Computed values

PET-OMat-S (machine-learned potential) predicts that Ni4AuAl3 (space group P4/mmm) has a lowest optical phonon frequency at Γ (imaginary shown as negative) of 81.81 cm^-1.
HSE06 predicts that the (110) face of Ti6C3N2 (space group No. 12) (8.7 Å film) has a theoretical bandgap of 0.00 eV.